cubic perovskite GeO3Sr by r2SCAN, harmonic → upper-to-lower edge frequency ratio of the lowest phonon band gap (r2SCAN, 1 if no gap) 1.16, r2SCAN ZPE 61.7 meV per atom, entropy of lattice vibrations at 298 K at the r2SCAN level 100.0 J/(mol K), frequency of the octahedral tilting phonon from r2SCAN (imaginary values given as negative) 41 cm-1
O24Sb7Y9 (R3m) by r2SCAN, harmonic → upper-to-lower edge frequency ratio of the lowest phonon band gap (r2SCAN, 1 if no gap) 1.02, r2SCAN ZPE 58.3 meV per atom, entropy of lattice vibrations at 298 K at the r2SCAN level 896 J/(mol K)
Pd2SrZn3 (P6/mmm) by r2SCAN+rVV10, harmonic → upper-to-lower edge frequency ratio of the lowest phonon band gap (r2SCAN, 1 if no gap) 1, r2SCAN ZPE 23.7 meV per atom, entropy of lattice vibrations at 298 K at the r2SCAN level 235.2 J/(mol K)
Ge2Nb3 (P4/mbm) by r2SCAN+rVV10, harmonic → upper-to-lower edge frequency ratio of the lowest phonon band gap (r2SCAN, 1 if no gap) 1, r2SCAN ZPE 35.2 meV per atom, entropy of lattice vibrations at 298 K at the r2SCAN level 149.5 J/(mol K)
Ca2GaZn7 (P-4m2) by r2SCAN, harmonic → upper-to-lower edge frequency ratio of the lowest phonon band gap (r2SCAN, 1 if no gap) 1.04, r2SCAN ZPE 25.0 meV per atom, entropy of lattice vibrations at 298 K at the r2SCAN level 386 J/(mol K)
GeLi2O3 (Cmc2_1), element: Li by r2SCAN, harmonic → upper-to-lower edge frequency ratio of the lowest phonon band gap (r2SCAN, 1 if no gap) 1.11, r2SCAN ZPE 78.3 meV per atom, entropy of lattice vibrations at 298 K at the r2SCAN level 93.0 J/(mol K), centroid of the Li-projected phonon DOS calculated with r2SCAN 419 cm-1, r²SCAN average force constant of lithium 77 N/m, RMS displacement of Li along one axis at 0 K (r2SCAN) 0.081 Å
CaC2-type BaO2 by r2SCAN, harmonic → upper-to-lower edge frequency ratio of the lowest phonon band gap (r2SCAN, 1 if no gap) 2.56, r2SCAN ZPE 46.6 meV per atom, entropy of lattice vibrations at 298 K at the r2SCAN level 89.4 J/(mol K); vs experiment: standard entropy 22.25 cal/(mol K) (298 K)
K2Pb2Ge2O7 (P-3) by r2SCAN, harmonic → upper-to-lower edge frequency ratio of the lowest phonon band gap (r2SCAN, 1 if no gap) 1.33, r2SCAN ZPE 55.9 meV per atom, entropy of lattice vibrations at 298 K at the r2SCAN level 372 J/(mol K)
InSbSe (Pnma) by r2SCAN+rVV10, harmonic → upper-to-lower edge frequency ratio of the lowest phonon band gap (r2SCAN, 1 if no gap) 1.23, r2SCAN ZPE 22.5 meV per atom, entropy of lattice vibrations at 298 K at the r2SCAN level 128.4 J/(mol K)
AgInS2 (R-3m), element: Ag by r2SCAN, harmonic → upper-to-lower edge frequency ratio of the lowest phonon band gap (r2SCAN, 1 if no gap) 1, r2SCAN ZPE 27.5 meV per atom, entropy of lattice vibrations at 298 K at the r2SCAN level 153.6 J/(mol K), centroid of the Ag-projected phonon DOS calculated with r2SCAN 64 cm-1, r²SCAN average force constant of silver 29 N/m, RMS displacement of Ag along one axis at 0 K (r2SCAN) 0.0521 Å
As4CdMgSi2 (I-4) by r2SCAN+rVV10, harmonic → upper-to-lower edge frequency ratio of the lowest phonon band gap (r2SCAN, 1 if no gap) 1.18, r2SCAN ZPE 39.9 meV per atom, entropy of lattice vibrations at 298 K at the r2SCAN level 244.8 J/(mol K)
CHf2Si (P6_3/mmc) by r2SCAN, harmonic → upper-to-lower edge frequency ratio of the lowest phonon band gap (r2SCAN, 1 if no gap) 1.56, r2SCAN ZPE 51.7 meV per atom, entropy of lattice vibrations at 298 K at the r2SCAN level 102.4 J/(mol K)
In25Se24 (P-31m) by r2SCAN+rVV10, harmonic → upper-to-lower edge frequency ratio of the lowest phonon band gap (r2SCAN, 1 if no gap) 1.23, r2SCAN ZPE 23.1 meV per atom, entropy of lattice vibrations at 298 K at the r2SCAN level 2107 J/(mol K)
Si3Ta4W (I4/mcm) by r2SCAN, harmonic → upper-to-lower edge frequency ratio of the lowest phonon band gap (r2SCAN, 1 if no gap) 1.54, r2SCAN ZPE 42.0 meV per atom, entropy of lattice vibrations at 298 K at the r2SCAN level 231.2 J/(mol K)
hexagonal NTa2 (P-31m) by r2SCAN, harmonic → upper-to-lower edge frequency ratio of the lowest phonon band gap (r2SCAN, 1 if no gap) 2.17, r2SCAN ZPE 55.0 meV per atom, entropy of lattice vibrations at 298 K at the r2SCAN level 75.0 J/(mol K); vs experiment: NTa2 (hexagonal): standard entropy 74.5 J/(mol K) (298 K)
MoVZr (Imma) by r2SCAN, harmonic → upper-to-lower edge frequency ratio of the lowest phonon band gap (r2SCAN, 1 if no gap) 1, r2SCAN ZPE 33.4 meV per atom, entropy of lattice vibrations at 298 K at the r2SCAN level 92.4 J/(mol K)
KNOTi (Pca2_1) by r2SCAN, harmonic → upper-to-lower edge frequency ratio of the lowest phonon band gap (r2SCAN, 1 if no gap) 1.02, r2SCAN ZPE 62.0 meV per atom, entropy of lattice vibrations at 298 K at the r2SCAN level 94.4 J/(mol K)
Bi2Sr5Te2 (R3) by r2SCAN+rVV10, harmonic → upper-to-lower edge frequency ratio of the lowest phonon band gap (r2SCAN, 1 if no gap) 1, r2SCAN ZPE 16.7 meV per atom, entropy of lattice vibrations at 298 K at the r2SCAN level 429.3 J/(mol K)
B7BeDy2Mn2 (Pmc2_1) by r2SCAN, harmonic → upper-to-lower edge frequency ratio of the lowest phonon band gap (r2SCAN, 1 if no gap) 1.05, r2SCAN ZPE 86.4 meV per atom, entropy of lattice vibrations at 298 K at the r2SCAN level 168 J/(mol K)
I8In2Sr (C2/m) by r2SCAN+rVV10, harmonic → upper-to-lower edge frequency ratio of the lowest phonon band gap (r2SCAN, 1 if no gap) 1.23, r2SCAN ZPE 15.2 meV per atom, entropy of lattice vibrations at 298 K at the r2SCAN level 608 J/(mol K)
BaClF15Pd7 (R3) by harmonic phonons (r2SCAN, with PBEsol+U's Born charges) → upper-to-lower edge frequency ratio of the lowest phonon band gap (r2SCAN, 1 if no gap) 1.06, r2SCAN ZPE 41.5 meV per atom, entropy of lattice vibrations at 298 K at the r2SCAN level 679 J/(mol K), C_V(298 K) from r2SCAN harmonic phonons 535 J/(mol K)
ordered Ta0.5Nb0.5Se3 (Pm) by r2SCAN+rVV10, harmonic → upper-to-lower edge frequency ratio of the lowest phonon band gap (r2SCAN, 1 if no gap) 1, r2SCAN ZPE 29.5 meV per atom, entropy of lattice vibrations at 298 K at the r2SCAN level 138.4 J/(mol K)
Ga2Te5 (I4/m) by r2SCAN+rVV10, harmonic → upper-to-lower edge frequency ratio of the lowest phonon band gap (r2SCAN, 1 if no gap) 1.2, r2SCAN ZPE 21.6 meV per atom, entropy of lattice vibrations at 298 K at the r2SCAN level 304.5 J/(mol K)
Ga2O2Sc5 (Imma) by r2SCAN, harmonic → upper-to-lower edge frequency ratio of the lowest phonon band gap (r2SCAN, 1 if no gap) 1.13, r2SCAN ZPE 44.2 meV per atom, entropy of lattice vibrations at 298 K at the r2SCAN level 245.7 J/(mol K)
C4Ta2Ti3 (P-3m1) by r2SCAN, harmonic → upper-to-lower edge frequency ratio of the lowest phonon band gap (r2SCAN, 1 if no gap) 1.16, r2SCAN ZPE 75.3 meV per atom, entropy of lattice vibrations at 298 K at the r2SCAN level 145.8 J/(mol K)
CoGaZr (P-62m) by r2SCAN, harmonic → upper-to-lower edge frequency ratio of the lowest phonon band gap (r2SCAN, 1 if no gap) 1, r2SCAN ZPE 32.3 meV per atom, entropy of lattice vibrations at 298 K at the r2SCAN level 93.9 J/(mol K)
Lu2O12W3 (R-3c) by r2SCAN, harmonic → upper-to-lower edge frequency ratio of the lowest phonon band gap (r2SCAN, 1 if no gap) 1.13, r2SCAN ZPE 67.7 meV per atom, entropy of lattice vibrations at 298 K at the r2SCAN level 442 J/(mol K)
MoSi (P213) by r2SCAN, harmonic → upper-to-lower edge frequency ratio of the lowest phonon band gap (r2SCAN, 1 if no gap) 1.11, r2SCAN ZPE 45.3 meV per atom, entropy of lattice vibrations at 298 K at the r2SCAN level 50.0 J/(mol K)
HfZr4C5 (I4/mmm), element: C by r2SCAN, harmonic → upper-to-lower edge frequency ratio of the lowest phonon band gap (r2SCAN, 1 if no gap) 1.25, r2SCAN ZPE 68.5 meV per atom, entropy of lattice vibrations at 298 K at the r2SCAN level 175 J/(mol K), centroid of the C-projected phonon DOS calculated with r2SCAN 531 cm-1, r²SCAN average force constant of carbon 203 N/m, RMS displacement of C along one axis at 0 K (r2SCAN) 0.0523 Å
spinel CdCr2S4 (Fd-3m) by harmonic phonons (r2SCAN, with PBEsol+U's Born charges) → upper-to-lower edge frequency ratio of the lowest phonon band gap (r2SCAN, 1 if no gap) 1, r2SCAN ZPE 44.2 meV per atom, entropy of lattice vibrations at 298 K at the r2SCAN level 181.3 J/(mol K), C_V(298 K) from r2SCAN harmonic phonons 154.7 J/(mol K); vs experiment: heat capacity 38.07 cal/(mol K) (298.15 K)
AlFe24Si17Ti6 (Immm) by r2SCAN, harmonic → upper-to-lower edge frequency ratio of the lowest phonon band gap (r2SCAN, 1 if no gap) 1, r2SCAN ZPE 57.2 meV per atom, entropy of lattice vibrations at 298 K at the r2SCAN level 878 J/(mol K)
InScSe2 (P6_3/mmc) by r2SCAN+rVV10, harmonic → upper-to-lower edge frequency ratio of the lowest phonon band gap (r2SCAN, 1 if no gap) 1, r2SCAN ZPE 23.4 meV per atom, entropy of lattice vibrations at 298 K at the r2SCAN level 169.6 J/(mol K)